At the r2SCAN level, MgSrK2P2 (P-4m2) shows a conventional cell volume (Z = 1) of 180.8 Å³.
According to r2SCAN, Al3Zn3Cu3NiCo2 (Cmm2) has a unit cell volume (Z = 2) of 292.0 Å³.
At the PET-OMAD-S (machine-learned potential) level, PbNa2Br4 (Cmmm) shows a conventional cell volume of 435.0 Å³ and a number of atoms in the cell of 14.
According to PBEsol, ScHf3C2O2 (P3m1) has a cell volume of 96.22 Å³ and a number of formula units Z of 1.
According to PBEsol, stannite-type ZnCu2SiS4 has a unit cell volume of 282.7 Å³ and a number of atoms in the cell of 16.
According to HSE06, AgYS2 (P-421m) has a conventional cell volume (Z = 2) of 175.4 Å³.
At the PET-OMAD-S (machine-learned potential) level, PdPt5Ge2Si (Amm2) shows a volume of the conventional unit cell of 266.3 Å³ and a number of atoms in the cell of 18.
According to r2SCAN, rock salt LaN (Fm-3m) has a conventional cell volume of 149.4 Å³ and a number of atoms in the cell of 8.
At the r2SCAN level, Zn5Lu (P6/mmm) shows a volume of the unit cell of 96.48 Å³ and a number of atoms in the cell of 6.
At the PET-OMat-S (machine-learned potential) level, SnCoCuAu (Ama2) shows a cell volume (16 atoms) of 246.8 Å³.
At the r2SCAN+D4 level, Ti2HfSe6 (R-3) shows a volume of the unit cell (hexagonal axes) of 634.2 Å³ and a number of formula units Z of 3.
At the r2SCAN+rVV10 level, Sn3CaNaGeAs4 (Pm) shows a unit-cell volume (Z = 1) of 245.9 Å³ and a volume per atom of 24.59 Å³.